formula, symmetry, system, theory, remark, result
SrIn2Sn6, Cmmm, -, r²SCAN, -, ε2^inter(3 eV) 9.9; ε2^inter(5 eV) 2.9
Ba2MnNbS6, Fm-3m, -, r²SCAN, -, ρ 4.46 g cm⁻³
Li2CdGe, Fm-3m, "neutral Ge vacancy, 32-atom cell", r²SCAN, -, average outward breathing displacement of the defect's nearest neighbours 0.005 Å; maximum atomic displacement in the host lattice 0.082 Å
Li2PbThS4, P2/m, -, r²SCAN, -, E_hull 60 meV/atom; cohesive energy of the solid 4.51 eV atom⁻¹; ρ 5.29 g cm⁻³; energy of formation including the spin-orbit interaction -1.508 eV atom⁻¹
ordered Zn0.75Hg0.25Sn2, Pm-3m, -, MACE-MPA-0 (machine-learned potential), without LO-TO splitting, highest-frequency Γ mode without LO–TO splitting 124 cm^-1
Rb2NiHCl6, C2/m, -, r2SCAN+U+rVV10, -, conduction-band effective mass 9.70 m0
ordered AgIn0.5Al0.5Se2, I-4, -, r2SCAN+rVV10, -, "density of states effective mass for electrons 0.13 m0; effective density of states in the conduction band at 300 K 1.1e+18 per cm³; gap to the next-higher conduction band 1.77 eV; hole effective mass mp* 1.0 m0; m*_DOS,h 1.5 m0; Nv at 300 K 4.5e+19 per cm³"
NbCrIr6, P-6m2, -, r2SCAN+SOC, -, MAE per unit volume 3.94 MJ/m³; magneto-crystalline anisotropy energy E_MCA 2.8 meV per magnetic atom
La4InGe2, I-42d, -, r²SCAN, -, La 5d orbital occupancy per atom 2.0; normalized first moment of the occupied La 5d projected density of states about EF -1.48 eV; La 4f orbital occupancy per atom 0.1; normalized first moment of the occupied La 4f projected density of states about EF -0.89 eV; In 5s orbital occupancy per atom 1.2; normalized first moment of the occupied In 5s projected density of states about EF -5.07 eV
TiNbMo4, P-3m1, -, r2SCAN+SOC, -, volume 16.0 A^3/atom
PbZnF6, R-3, -, r²SCAN, without LO-TO splitting, highest-frequency Γ mode without LO–TO splitting 544 cm^-1
Cs2LiRhBr6, P-3m1, -, r2SCAN+rVV10, -, absolute value of the nuclear quadrupole coupling constant of bromine 288 MHz; highest Br NQR frequency 144 MHz
ordered AuTe0.5S0.5, Cm, at a temperature of 600 K, r2SCAN+rVV10, -, "lattice thermal conductivity (κl) along [100] 0.83 W/(m K); κL,b 3.8 W/(m K); lattice thermal conductivity along the c axis 2.1 W/(m K)"
CrF4 (chromium tetrafluoride), C2/c, -, r2SCAN+U+rVV10, -, E(VB) − E(VB−1) in the spin channel of the valence-band maximum 0.00 eV
MgCu2SiSeTe3, Cm, -, r²SCAN, doubtful, conduction-band effective mass 0.35 m0
CsVF5, C2/c, -, r2SCAN+U shifted to the HSE06 gap, -, long-wavelength refractive index 1.53; ε_inf 2.34; index of refraction at 589 nm 1.55; zero-frequency electronic birefringence Δn(0) 0.053; birefringence at 589 nm 0.041; νd 26
LaGaTe2, R-3m, -, r2SCAN+rVV10 shifted to the HSE06 gap, -, theoretical onset energy in excess of the band gap Eg 1.19 eV; energy at which direct absorption first reaches 10 per micrometre 2.41 eV; direct absorption coefficient at 589 nm 3.7 per μm; limiting efficiency of a 0.5-micrometre-thick solar cell based on the direct absorption spectrum 6.3 %
ZrTi2Pd4As4, Pm, -, HSE06, -, theoretical E_gap 0.00 eV
ordered Cs0.75Na0.25Si, Cmcm, -, r2SCAN shifted to the HSE06 gap, -, long-wavelength refractive index 2.65; ε_inf 7.02; index of refraction at 589 nm 3.26; zero-frequency electronic birefringence Δn(0) 0.063; birefringence at 589 nm 0.183; energy at which direct absorption first reaches 1 per micrometre 2.13 eV
K2PbNpS4, P2/m, -, r2SCAN+rVV10 shifted to the HSE06 gap, -, theoretical onset energy in excess of the band gap Eg 0.19 eV; energy at which direct absorption first reaches 10 per micrometre 3.64 eV; direct absorption coefficient at 589 nm 2.8 per μm; limiting efficiency of a 0.5-micrometre-thick solar cell based on the direct absorption spectrum 20.0 %
RbAlSe2O8, P-3m1, at 12 GPa, HSE06+BSE, -, binding energy of the lowest Q = 0 exciton 1.410 eV; refractive index at 589 nm including excitonic effects 1.754
ordered NiPdSn0.5Si0.5, P4mm, -, r²SCAN, -, unscreened Drude plasma energy 3.35 eV; smallest principal Drude plasma energy ħω_p 3.26 eV; lowest-energy plasmon 16.74 eV; localised surface plasmon Q factor (−ε1/ε2) for 633 nm light 0.12; αs (opaque sample) 43 %; daylight transmittance of a 10 nm film 25 %
ordered Rb0.5K1.5MoO4, P-3m1, -, r²SCAN, -, energy offset between the first and second valence bands 0.00 eV
Mn2CoGe, P4/mmm, -, optPBE-vdW, -, "density of states within about 0.2 eV of the Fermi energy 0.860 states/eV per atom; mean magnitude of the group velocity on the Fermi surface 2.098 10⁵ m/s; DOS spin polarization near EF -23.89 %; max. atomic spin moment ms 2.293 μ_B; magnetocrystalline anisotropy energy (positive for an easy axis) 0.123 meV/atom; volumetric magnetocrystalline anisotropy Kmc (positive for easy axis, negative for easy plane) 1.623 MJ/m³"
ZnSnP2(100) [I-42d] on Ba2ZnO3(001) [C2/c], -, -, r2SCAN+rVV10 with HSE06 band edges, -, valence band step from Ba2ZnO3 to ZnSnP2 1.44 eV; conduction band step from Ba2ZnO3 to ZnSnP2 -1.31 eV
SrBi2B4O10, P-1, -, r²SCAN, -, "frequency of the strongest IR mode 1296 cm^-1; IR intensity of the most intense mode 2194 km/mol; total intensity of the IR-active modes 16597 km/mol; ωLO,max 1484 cm^-1"
La2HfN2S2, I4/mmm, -, r²SCAN, -, bulk elastic modulus 119 GPa
Zn2InSbO6, R3, -, r²SCAN, -, Zn RMS displacement per axis at 298 K 0.084 Å; In RMS displacement per axis at 298 K 0.064 Å; Sb RMS displacement per axis at 298 K 0.056 Å; O RMS displacement per axis at 298 K 0.079 Å
Mg4CdTe5, P3m1, -, r2SCAN+rVV10, -, Cd 4d orbital occupancy per atom 10; VBM-referenced center of mass of the occupied Cd 4d partial DOS -8.06 eV; Te 5s orbital occupancy per atom 1.9; VBM-referenced center of mass of the occupied Te 5s partial DOS -10.38 eV; Te 5p orbital occupancy per atom 5.3; VBM-referenced center of mass of the occupied Te 5p partial DOS -1.79 eV
Ba2PtP2, C2/m, -, HSE06, -, theoretical energy gap including spin-orbit interaction 0.00 eV
BaGa2Si2O8, C2/c, "V(Si) defect, 8f position, fractional coordinates 0.08, 0.36, 0.52, synthesis conditions most favouring the defect", r2SCAN with HSE06 band edges, further charges may be stable, defect formation energy of the -4 charge state for EF at the valence band edge 21.12 eV
Sr4ZnGa3, Imm2, -, r²SCAN, -, ε2^inter(3 eV) 6.2; ε2^inter(5 eV) 4.4